Compound & Method & First-electron thermal trap depth below the CBM [eV] & Optical trap depth E$_{opt}$ for the first electron [eV] & Correlation energy U of the defect center [eV] & BE [eV] \\
\hline
threefold-coordinated oxygen vacancy adjacent to Ta and Al in polar HfO$_{2}$ at Δμ(O) = −4 eV & HSE & 2.44 & 3.58 & 0.536 & 0.776 \\